Calculated properties

Ta₂Ir (I4/mmm) by r²SCAN -> cell volume 101.1 Å³, number of atoms in the cell 6
CsCl-type GdAl by MACE-MPA-0 (machine-learned potential) -> conventional cell volume 48.67 Å³, number of formula units Z 1
Nb2Ga2GeSi (Amm2) by r²SCAN -> conventional cell volume 190.0 Å³, number of atoms in the cell 12, volume per atom 15.83 Å³
Y₃MgNi₈ (R3m) by r²SCAN -> conventional cell volume (hexagonal axes) 522.4 Å³, number of atoms in the cell 36
InCu (Pmma) by r²SCAN -> cell volume (Z = 2) 68.67 Å³, volume per atom 17.17 Å³
AgAl₄ (I4/m) by r²SCAN -> unit cell volume (10 atoms) 163.3 Å³
CdGa₄Sb₄S (R3m) by HSE -> unit cell volume (hexagonal axes, 30 atoms) 848.1 Å³, volume per atom 28.27 Å³
Zr₆PdC₄ (Cmcm) by r²SCAN -> unit cell volume 669.2 Å³, number of atoms in the cell 44
Ag₂Mg₄Ga₂Se₃S₅ (P1) by GGA-PBEsol -> cell volume V 368.2 Å³, number of atoms in the cell 16, volume per atom 23.01 Å³
CsRb₂AgF₄ (Imm2) by HSE -> conventional cell volume (Z = 2) 365.5 Å³
Nb₂Si₂CGe₃ (Amm2) by PET-OMat-S (machine-learned potential) -> cell volume V 303.8 Å³, number of atoms in the cell 16
Na₂BaSrB₂O₆ (Cm) by r²SCAN -> conventional cell volume (24 atoms) 308.4 Å³
CdHg₃S₃Se (Amm2) by LAK -> unit cell volume 453.0 Å³, number of atoms in the cell 16, volume per atom 28.31 Å³
CuGa₃P₂Te₂ (P4̄m2) by MACE-MPA-0 (machine-learned potential) -> unit-cell volume (8 atoms) 194.7 Å³, volume per atom 24.34 Å³
K₃Na₃CrBr₈ (C2/m) by r2SCAN+U+rVV10 -> volume of the conventional unit cell (Z = 2) 927.3 Å³
SrPd2F8 (C2/m) by r²SCAN -> unit cell volume 332.0 Å³, number of atoms in the cell 22